{"formula": "IrPTe", "sg": "Pmn21", "case": "(010) surface, 14.7 Å film", "xc": "DFT (PBEsol)", "electron work function [eV]": 4.81}
{"formula": "AuCuIn", "case": "(001)-oriented slab, about 14 Å thick (on the ordered crystal's own axes), with Pd for the outermost In", "xc": "HISS", "electron work function [eV]": 5.06}